WFe<sub>2</sub> (I4/mmm, no. 139) | DFT (r2SCAN) | total magnetic moment per atom 1.38 μB per atom
BaCa<sub>5</sub>Mg<sub>6</sub> (Cmmm, no. 65) | DFT (r2SCAN) | absorption cross section per unit volume of a small sphere in water from 400 to 700 nm 33 μm²/μm³ | absorption cross section per unit volume of a small sphere in water from 700 to 1350 nm 8.3 μm²/μm³